Simulation summary

r2SCAN predicts that RbSnCl₃ in Pnma (NM calculation) has a formation energy from the elements of -1.61 eV per atom.

r²SCAN+U gives NiFe2SbO6 in P1 a formation energy from the elements of -1.56 eV per atom.

r²SCAN+rVV10 gives PdTl in P6/mmm a formation energy from the elements of -0.24 eV per atom.

Experiment gives ThAl3 (P63/mmc) a formation enthalpy of -26.7 kcal/mol (298 K). r2SCAN gives ThAl₃ in P6₃/mmc a formation energy from the elements of -0.43 eV per atom.